Calculations on CeCo4B4 (P42/nmc) with DFT-r2SCAN yield a Curie-Weiss temperature θCW of 278 K.
With r2SCAN+U, we obtain for orthorhombic Li2CeCoF8 (Cmmm) a Curie-Weiss temperature θCW of -0.013 K.
Calculations on triclinic Na3TiP3O9N (P1) with r2SCAN+U yield a Curie-Weiss temperature θCW of 2.1 K.
Calculations on orthorhombic TiV4Ga (Cmmm) with DFT-r2SCAN (remark: The state that began with all its spins parallel has lost its moments, and lies 35 meV per spin above this order in r2SCAN, which is far less than parallel spins do in the model. So its spins don't follow the model, and none of these values can be relied on) yield a Curie-Weiss temperature θCW of -1380 K.
With DFT-r2SCAN, we obtain for monoclinic CsK2PdF6 (P21/c) a Curie-Weiss temperature θCW of 0.12 K.
Calculations on triclinic K2VTe3 (P-1) with DFT-r2SCAN (remark: The state that began with all its spins parallel has moments of quite other sizes, and lies 27 meV per spin above this order in r2SCAN+rVV10, which is far less than in the model. So its spins don't follow the model, and none of these values can be relied on) yield a Curie-Weiss temperature θCW of -252 K.
Calculations on NH4WCl6 (C2/c) with r2SCAN+U+rVV10 yield a Curie-Weiss temperature θCW of -0.78 K.
With r2SCAN+U, we obtain for monoclinic SrCa2VF8 (P2/m) a Curie-Weiss temperature θCW of -0.91 K.
With r2SCAN+U, we obtain for monoclinic BiMnF5 (C2/c) a Curie-Weiss temperature θCW of -18 K.
Calculations on Cu3(SeO3)2Br2 (C2/m) with r2SCAN+U+rVV10 yield a Curie-Weiss temperature θCW of -302 K.
With r2SCAN+U, we obtain for tetragonal Na2NiNpO6 (I4/mmm) a Curie-Weiss temperature θCW of 30 K.
With DFT-r2SCAN, we obtain for Ba3Cr2H12 (P-3m1) a Curie-Weiss temperature θCW of 2.4 K.
With r2SCAN+U, we obtain for monoclinic Ca2CrTaO6 (P21/c) a Curie-Weiss temperature θCW of -58 K.
With DFT-r2SCAN, we obtain for orthorhombic Gd3NbO4S3 (Pna21) a Curie-Weiss temperature θCW of -17 K.
With r2SCAN+rVV10, we obtain for C7H6CuMo2N4O7 (P-1) a Curie-Weiss temperature θCW of -89 K.
Calculations on CaMnF4 (P4/nbm) with r2SCAN+U yield a Curie-Weiss temperature θCW of -13 K.
Calculations on monoclinic YMnInSe3 (P21/m) with DFT-r2SCAN yield a Curie-Weiss temperature θCW of -977 K.
Calculations on hexagonal GdYF6 (P-6) with DFT-r2SCAN yield a Curie-Weiss temperature θCW of -0.53 K.
Calculations on rhombohedral Rb2MgMnCl6 (R-3m) with r2SCAN+U+rVV10 yield a Curie-Weiss temperature θCW of -8.3 K.
Calculations on monoclinic Rb3Sc2TiTe6 (C2/m) with r2SCAN+rVV10 yield a Curie-Weiss temperature θCW of 18 K.
With r2SCAN+U, we obtain for CuZn4(TeO3)4Cl2 (P-1) a Curie-Weiss temperature θCW of -2.4 K.
With DFT-r2SCAN, we obtain for hexagonal Ba3OsN3 (P63/m) (remark: With all its spins parallel, the crystal lies 52 meV per spin above this order in r2SCAN, which is far more than in the model. So its spins don't follow the model, and none of these values can be relied on) a Curie-Weiss temperature θCW of -177 K.
With r2SCAN+U+rVV10, we obtain for trigonal Hg3MnS2F6 (P-3m1) a Curie-Weiss temperature θCW of -0.13 K.
Calculations on TlMnGaF6 (P312) with r2SCAN+U yield a Curie-Weiss temperature θCW of 0.010 K.